DFT results

Within r2SCAN with HSE06 band edges, the point defect P_Si in Li2O4Rb2Si in P-1, No. 2 (in the growth that favours it most) (remark: further charges may be stable) is found to have a formation energy with the Fermi level at midgap of -0.22 eV.